Calculated properties

vdW-DF-cx predicts that joséite-B (Bi$_4$Te$_2$S) has a volume of the unit cell (hexagonal axes, 21 atoms) of 666.1 Å³ and a volume per atom of 31.72 Å³.
PET-OMat-S (machine-learned potential) predicts that CoFe7 (Fm-3m) has a unit cell volume of 339.6 Å³, a number of atoms in the cell of 32 and a volume per atom of 10.61 Å³.
PBE+D3 gives D023 HfAl3 (I4/mmm) a unit cell volume of 265.4 Å³, a number of atoms in the cell of 16 and a volume per atom of 16.59 Å³.
PBEsol gives Ga$_2$ZnMgBa (C2, no. 5) a unit-cell volume (Z = 6) of 690.3 Å³.
PBEsol gives Heusler AlMn$_2$V (Fm$\bar{3}$m, no. 225) (remark: doubtful) a volume of the unit cell of 190.8 Å³, a number of formula units Z of 4 and a volume per atom of 11.93 Å³.
r²SCAN predicts that PbCaTl$_2$O$_6$ (R3, no. 146) has a unit cell volume (hexagonal axes, Z = 3) of 432.6 Å³.
r²SCAN gives RuPO$_4$ (Cmcm, no. 63) a cell volume of 262.1 Å³, a number of formula units Z of 4 and a volume per atom of 10.92 Å³.
r²SCAN gives Mn$_4$SmNdSr$_2$O$_{12}$ (Cm, no. 8) a unit cell volume of 449.2 Å³ and a number of formula units Z of 2.
r²SCAN gives Zn$_2$Be$_2$STe$_3$ (Pmm2, no. 25) a cell volume of 185.9 Å³, a number of atoms in the cell of 8 and a volume per atom of 23.24 Å³.
PET-OMAD-S (machine-learned potential) gives Ag$_4$NaKS$_3$ (Cm, no. 8) a cell volume V (36 atoms) of 754.0 Å³.
r2SCAN+rVV10 gives Ni$_2$RbCsCl$_6$ (P$\bar{6}$m2, no. 187) a volume of the conventional unit cell of 248.8 Å³, a number of formula units Z of 1 and a volume per atom of 24.88 Å³.
r²SCAN predicts that Nd$_2$CaNS$_2$ (P$\bar{3}$m1, no. 164) has a cell volume (Z = 1) of 126.1 Å³.
SevenNet-0 (machine-learned potential) predicts that Zn$_2$SrGe$_2$ (I4/mmm, no. 139) has a volume of the unit cell of 210.7 Å³, a number of atoms in the cell of 10 and a volume per atom of 21.07 Å³.
r²SCAN predicts that SnHgNa$_2$SSe$_3$ (Cm, no. 8) has a unit-cell volume of 438.1 Å³ and a number of formula units Z of 2.
WC gives RbO (P6$_3$/mmc, no. 194) a unit cell volume (8 atoms) of 164.2 Å³.
LDA gives Ni4N (Pm-3m) a volume of the unit cell of 48.23 Å³ and a number of atoms in the cell of 5.
r2SCAN+rVV10 predicts that Ba$_6$BiAlB$_6$O$_{18}$ (R$\bar{3}$, no. 148) has a cell volume V (hexagonal axes, 96 atoms) of 1312 Å³.
r²SCAN gives NbCaO$_3$ (Pnma, no. 62) a volume of the conventional unit cell (20 atoms) of 244.6 Å³.
r²SCAN gives Mo$_2$Ta$_3$Nb$_4$ (P$\bar{3}$m1, no. 164) a unit cell volume of 156.4 Å³ and a number of atoms in the cell of 9.
PBEsol predicts that RhLaSr (Cmcm, no. 63) has a conventional cell volume of 376.5 Å³ and a number of atoms in the cell of 12.
PET-OMat-S (machine-learned potential) predicts that SnPbSe$_2$ (R$\bar{3}$m, no. 166) has a unit cell volume (hexagonal axes) of 346.8 Å³, a number of atoms in the cell of 12 and a volume per atom of 28.90 Å³.
B3LYP predicts that Cu$_2$SiS$_3$ (Cc, no. 9) has a volume of the conventional unit cell of 450.5 Å³, a number of atoms in the cell of 24 and a volume per atom of 18.77 Å³.
PBEsol predicts that Fe$_4$Li$_2$S$_7$ (P1, no. 1) has a conventional cell volume (13 atoms) of 239.3 Å³ and a volume per atom of 18.41 Å³.
SevenNet-0 (machine-learned potential) gives GaCu$_2$Zr (Fm$\bar{3}$m, no. 225) a unit cell volume of 244.1 Å³ and a number of formula units Z of 4.
SG4 gives Ga$_2$MgSiAs$_4$ (Ama2, no. 40) a unit cell volume of 736.6 Å³ and a number of atoms in the cell of 32.
r²SCAN predicts that DyWN2 (C2/m) has a unit cell volume of 241.4 Å³ and a number of formula units Z of 4.
PBE predicts that PrFe9Si4 (I4/mcm) has a unit-cell volume of 706.2 Å³ and a number of formula units Z of 4.
rev-vdW-DF2 gives PtSnTiTe$_6$ (Cm, no. 8) a unit cell volume (18 atoms) of 510.7 Å³.
r²SCAN predicts that AlIn$_2$GaN$_4$ (I4/mmm, no. 139) has a unit cell volume of 175.9 Å³, a number of formula units Z of 2 and a volume per atom of 10.99 Å³.
PBEsol predicts that antifluorite Mg$_2$Ge (Fm$\bar{3}$m, no. 225) has a cell volume V of 257.2 Å³, a number of atoms in the cell of 12 and a volume per atom of 21.43 Å³.
r²SCAN predicts that Fe4ZnGa3Al4 (Imm2) has a conventional cell volume (Z = 2) of 299.6 Å³.
r2SCAN+rVV10 predicts that CoTa2Se5 (Cmcm) has a conventional cell volume (32 atoms) of 704.3 Å³ and a volume per atom of 22.01 Å³.